Calculations on Al2PBr (R3m, #160) with PBE+D3(BJ) yield a volume of the unit cell (hexagonal axes) of 307.2 Å³ and a number of formula units Z of 3.
Calculations on Ga3Al2InN6 (P31m, #157) with r2SCAN meta-GGA yield a volume of the unit cell of 139.5 Å³ and a number of formula units Z of 1.
Calculations on MgO2 (Pnnm) with DFT (PBEsol) yield a conventional cell volume of 57.76 Å³, a number of atoms in the cell of 6 and a volume per atom of 9.627 Å³.
With r2SCAN meta-GGA, we obtain for SrCaGeS4 (P21/m, #11) a cell volume of 339.8 Å³ and a number of atoms in the cell of 14.